DFT results

- Cu$_4$In$_7$Ni$_2$Sn in Pm, monoclinic: PBEsol cell volume V 265.2 Å³, number of formula units Z 1
- orthorhombic Dy2Mg2NiCuBi4 in Pmm2, orthorhombic: HSE06+D3 cell volume V (Z = 2) 468.2 Å³
- CoFe$_4$Mn$_2$Ni$_5$ in Pmm2, orthorhombic: PET-OMat-S (machine-learned potential) cell volume V (12 atoms) 133.0 Å³
- ordered Ba$_{1.5}$Sr$_{0.5}$CuO$_2$Se in I4mm, tetragonal: r2SCAN cell volume V (24 atoms) 469.3 Å³, volume per atom 19.55 Å³
- ordered Sc$_{0.75}$In$_{0.25}$N in Pm$\bar{3}$m, cubic: PBE cell volume V 95.55 Å³, number of atoms in the cell 8
- Mo$_2$Ti in Cmme, orthorhombic: PET-OMat-S (machine-learned potential) cell volume V (Z = 4) 193.3 Å³
- MnPt$_5$Zn$_4$ in P4/mmm, tetragonal: PBEsol cell volume V (10 atoms) 140.6 Å³
- AsW in I4$_1$md, tetragonal: PBEsol cell volume V (Z = 4) 128.3 Å³
- Ru4Ga in I4/m: PET-OMat-S (machine-learned potential) cell volume V (10 atoms) 139.7 Å³, volume per atom 13.97 Å³
- AlGaInN$_3$ in I4mm, tetragonal: PBE cell volume V (12 atoms) 134.7 Å³, volume per atom 11.23 Å³
- Hf3IrCu2 in P-3m1: r2SCAN cell volume V 101.8 Å³, number of atoms in the cell 6
- Li$_2$MnSe$_2$ in R$\bar{3}$m, rhombohedral: r2SCAN+rVV10 cell volume V (hexagonal axes, Z = 6) 603.3 Å³
- Kr in P6$_3$/mmc, hexagonal: SevenNet-l3i5+D3(BJ) (machine-learned potential) cell volume V 102.0 Å³, number of atoms in the cell 2
- Zn2PH in P-6m2: LDA cell volume V 60.87 Å³, number of atoms in the cell 4
- NaAlTe2 in Amm2: PBE+D3(BJ) cell volume V 221.0 Å³, number of formula units Z 2
- F$_6$MoZn in R$\bar{3}$, rhombohedral: PBEsol cell volume V (hexagonal axes) 320.2 Å³, number of formula units Z 3, volume per atom 13.34 Å³
- Ag$_2$CdSe$_4$ in I4$_1$/a, tetragonal: r2SCAN+rVV10 (remark: doubtful: the cell's symmetry or starting geometry may have kept it from a lower structure) cell volume V 633.3 Å³, number of formula units Z 4
- Si3Ge in P-4m2: LDA cell volume V 81.32 Å³, number of formula units Z 1, volume per atom 20.33 Å³
- In$_3$Pt$_2$ in P$\bar{3}$m1, trigonal: PBEsol cell volume V 98.78 Å³, number of atoms in the cell 5
- CsCl-type CaPd in Pm-3m: PBEsol cell volume V (2 atoms) 41.82 Å³
- Ba$_2$PbSe$_3$SrTe in Pm, monoclinic: r2SCAN cell volume V 280.5 Å³, number of formula units Z 1
- Co$_3$Ni in R$\bar{3}$m, rhombohedral: r2SCAN cell volume V (hexagonal axes, 12 atoms) 128.3 Å³, volume per atom 10.69 Å³
- As$_5$Sb$_3$Se$_{12}$ in Pm, monoclinic: HSE06+D3 cell volume V (Z = 1) 519.6 Å³
- FeMnNi$_3$Pd$_3$ in Amm2, orthorhombic: PET-OMat-S (machine-learned potential) cell volume V (16 atoms) 209.5 Å³
- Mo$_3$V in P4/mmm, tetragonal: BLYP cell volume V (4 atoms) 63.27 Å³
- NiS$_4$W in P2/c, monoclinic: r2SCAN cell volume V (Z = 2) 199.2 Å³
- ClTeY in P6$_3$mc, hexagonal: PBEsol cell volume V 181.6 Å³, number of formula units Z 2
- rock-salt MgS: PET-OMAD-S (machine-learned potential) cell volume V (8 atoms) 138.8 Å³
- CuTaO3 in Cmcm: PBEsol cell volume V 298.0 Å³, number of formula units Z 4
- MnP-type CrP: PET-OMat-S (machine-learned potential) cell volume V 97.44 Å³, number of atoms in the cell 8
- Ba3ZnSb2O9 in P63/mmc: B3LYP cell volume V 447.3 Å³, number of atoms in the cell 30
- CuPtW in P$\bar{6}$m2, hexagonal: optB88-vdW cell volume V 43.25 Å³, number of atoms in the cell 3